First-principles data

C₆H₂O₂N₂Cl₂ (space group P1̄) was studied in r²SCAN+rVV10 shifted to the HSE06 gap, where its refractive index at 589 nm for light polarized at 32° to a equals 1.52, its refractive index at 589 nm at 51° to the c axis equals 2.12 and its refractive index at 589 nm at 39° to the c axis equals 2.77.

intermetallic ZrAuAl (space group Pnma) was studied in MS-B86bl (remark: doubtful: it includes the strain energy of another functional's geometry), where its formation energy from the elements equals -0.75 eV per atom.

Within r²SCAN+rVV10, Rb3GdBr6 (space group C2) is found to have a distance to the convex hull of 70 meV atom⁻¹, an atomisation energy per atom of 3.59 eV per atom and a density of 3.44 g/cm3.

Mn5Co (space group P-62m) was studied in DFT-PBEsol, where its volume equals 10.2 Å3/atom.

CsDy₂Ag₃Te₅ (cesium dysprosium silver telluride) (space group Cmcm) was studied in r²SCAN+rVV10, where its single-crystal elastic constant C11 equals 73.5 GPa, its single-crystal elastic constant C12 equals 34.8 GPa, its single-crystal elastic constant C13 equals 17.3 GPa, its single-crystal elastic constant C22 equals 57.9 GPa, its single-crystal elastic constant C23 equals 20.9 GPa and its single-crystal elastic constant C33 equals 73.7 GPa.

A random mixed crystal of Lu₀.₅Gd₀.₅TaO₄ (space group P2/c) was studied in hybrid DFT (HSE06), where its calculated energy band gap equals 5.71 eV.

Mn₂O(PO₄) (space group P1̄) was studied in r²SCAN+U, where its mean Bader atomic volume of manganese equals 10.5 Å3, its mean Bader atomic volume of phosphorus equals 2.8 Å3 and its mean Bader atomic volume of oxygen equals 14.2 Å3.

A sulfur-on-phosphorus antisite (S_P) in CdGa₄P₄S (space group R3m) (site at 0 0 0.05, multiplicity 3, Wyckoff letter a) was studied in r²SCAN with HSE06 band edges, where its charge-state transition level (+1/0) referenced to the VBM equals 2.34 eV and its charge-state transition level (+1/0) under the CBM equals 0.02 eV.

Within DFT (r2SCAN), intermetallic Mg₂PtZn (space group Pmmn) is found to have a mean net atomic charge of Mg from Bader analysis of 1.58 e, a mean net atomic charge of Pt from Bader analysis of -2.66 e and a mean net atomic charge of Zn from Bader analysis of -0.49 e.

Mg₂Ta₂O₇ (magnesium tantalum oxide) (space group C2/m) was studied in r²SCAN, of the electrons alone, at long wavelengths, where its birefringence magnitude equals 0.108 and its n equals 1.821.

NiTeF₂ (space group R3̄m) was studied in r²SCAN+U+rVV10, where its Ni 3d projected DOS at the Fermi level (states/eV per Ni atom) equals 0.002, its Te 5s projected DOS at the Fermi level (states/eV per Te atom) equals 0.021, its Te 5p projected DOS at the Fermi level (states/eV per Te atom) equals 0.87 and its F 2p projected DOS at the Fermi level (states/eV per F atom) equals 0.002.

Within r²SCAN+rVV10, Cu2ZnGeTe4 (space group I-42m) (at 300 K) is found to have a third-order anharmonic force in classically sampled thermal configurations as a percent of the harmonic force of 21, a percentage contribution of four-phonon processes to the scattering of heat-carrying phonons of 17 and a coherence contribution to lattice thermal conductivity in percent of 1.

Within r²SCAN with HSE06 band edges, Nb on W's site in La2W2O9 (space group P-1) (site 2i at 0.34 0.35 0.8) is found to have a charge-state transition level (+1/0) under the CBM of 4.13 eV, a charge-state transition level (0/-1) referenced to the VBM of 1.05 eV and a charge-state transition level (0/-1) under the CBM of 3.44 eV.

NaMgScCl₆ (sodium magnesium scandium chloride) (space group P3̄1c) was studied in r²SCAN+rVV10 shifted to the HSE06 gap, where its zero-frequency electronic refractive index equals 1.73, its high-frequency relative permittivity equals 3.01, its RI at 589 nm equals 1.76, its long-wavelength Δn equals 0.019, its refractive-index anisotropy at 589 nm equals 0.021 and its Abbe no. equals 37.

Within DFT (r2SCAN), Li₂ZnGeS₄ (space group Pc) (remark: signs depend on the cell's orientation) is found to have a d11 coefficient for second-harmonic generation of -11.5 pm/V, a d12 coefficient for second-harmonic generation of 5.44 pm/V, a d13 coefficient for second-harmonic generation of 4.21 pm/V, a d32 coefficient for second-harmonic generation of 0.66 pm/V, a d31 coefficient for second-harmonic generation of -0.61 pm/V and a d33 coefficient for second-harmonic generation of -0.23 pm/V.

Within DFT-PBEsol, NaLi₂YP₂ (sodium lithium yttrium phosphide) (space group P3̄m1) (remark: doubtful) is found to have a static ε_r of 27.6.

ZnPdScO4 (space group C2/c) was studied in DFT (r2SCAN), where its zinc phonon band centre equals 177 1/cm, its palladium phonon band centre equals 210 1/cm, its scandium phonon band centre equals 268 1/cm and its oxygen phonon band centre equals 432 1/cm.

SrMg₂P₂ (strontium magnesium phosphide) (space group P3̄m1) was studied in DFT (r2SCAN), where its strontium phonon band centre equals 115 1/cm, its magnesium phonon band centre equals 247 1/cm and its phosphorus phonon band centre equals 244 1/cm.

An oxygen vacancy (Vac_O) in Ca₂V₂O₇ (calcium vanadium oxide) (space group C2/m) (2c site (0, 0, 0.5)) was studied in r²SCAN with HSE06 band edges (remark: further charges may be stable), where its FWHM at 300 K of the luminescence from hole capture by a centre of charge +1 equals 0.69 eV.

Ag₆Mo₂O₇ClF₃ (space group P3m1) was studied in DFT (r2SCAN) (remark: without LO-TO splitting), where its highest-frequency Γ mode without LO–TO splitting equals 854 1/cm.

MnVO₃-I was studied in r²SCAN+U and HSE06, where its static ε_r equals 19.6.

Within DFT (r2SCAN), SrCuIn5 (space group P4/mmm) is found to have a volume of 24.9 Å3/atom.

ThCu₂Si₂ (thorium copper silicide) (space group I4/mmm) was studied in DFT (r2SCAN), where its formation energy from the elements equals -0.60 eV per atom.

Within PBEsol+DMFT, LiRhSe2 (space group R-3m) is found to have a largest long-lived d-shell local moment in the paramagnetic state of 0.000 μB and a largest unscreened (instantaneous) d-shell local moment of 1.162 μB.

Na₃PdSc₃O₈ (sodium palladium scandium oxide) (space group R3̄m) was studied in DFT (r2SCAN), where its m*_DOS (electrons) equals 2.2 m₀, its conduction-band effective DOS at 300 K equals 8.4e+19 cm⁻³, its E_CB2 − E_CB1 equals 0.72 eV, its effective mass of a hole (m*_h) equals 2.3 m₀, its hole DOS mass m_dh equals 6.8 m₀ and its valence band effective density of states N_v at 300 K equals 4.4e+20 cm⁻³.

Within DFT (r2SCAN), CuAl3 (space group Pnma) is found to have a resistivity–mean free path product along the worst axis of 16.9 ×10⁻¹⁶ Ω m².

Within r²SCAN+rVV10, KGaBiSb₂As (space group Pnma) is found to have a K_0 of 29 GPa.

Within DFT (r2SCAN), intermetallic Ti₆MoAl₅ (space group Cmmm) is found to have a magnetic moment of 0.13 μ_B/atom.

Within r²SCAN+rVV10, CaCuMnTe₃ (calcium copper manganese telluride) (space group P2₁/m) is found to have a vibrational free energy F_vib at T = 50 K of 20 meV atom⁻¹, a vibrational free energy F_vib at T = 100 K of 13 meV atom⁻¹, a vibrational free energy F_vib at T = 200 K of -14 meV atom⁻¹, a vibrational free energy F_vib at T = 298 K of -53 meV atom⁻¹, a vibrational free energy F_vib at T = 600 K of -217 meV atom⁻¹ and a vibrational free energy F_vib at T = 1000 K of -494 meV atom⁻¹.

Within r²SCAN+rVV10, RbCrGeSe₃ (space group P2₁/m) is found to have a spin splitting between the valence band edges of 0.14 eV and an opposite-spin CBM relative to the overall CBM of 0.49 eV.

A random mixed crystal of In₁.₇₅Ga₅.₂₅Te₁₀ (space group R32) was studied in hybrid DFT (HSE06), where its calculated band gap with SOC equals 1.57 eV, its calculated minimum direct band gap equals 1.66 eV and its calculated bowing parameter b of the energy gap equals -0.01 eV.

AlCr3VTe8 (space group R3m) was studied in r²SCAN+rVV10, where its shortest Al–Te bond length equals 2.61 angstrom, its shortest V–Te bond length equals 2.67 angstrom and its shortest Cr–Te bond length equals 2.69 angstrom.